DFT results

rhombohedral IrCs4O6 in No. 167 by r2SCAN => Curie transition temperature 58 K, T_ord (mean field) 77 K, Weiss constant θ 77 K, magnon energy bandwidth 84 meV
orthorhombic ordered CdS0.4Se0.6 in No. 44 by PET-MAD-S 1.6 (machine-learned potential) => frequency of the lowest Γ-point optical mode (negative values denote imaginary frequencies) 33.20 cm-1
tetragonal Ir2Nb2Y in No. 139 by r2SCAN => interband imaginary permittivity ε″ at 3 eV 14, interband imaginary permittivity ε″ at 5 eV 15
monoclinic Bi3Sc6TeSe2 in No. 12 by r2SCAN => Bi-site bond length averaged over the 6 nearest neighbours 2.971 angstrom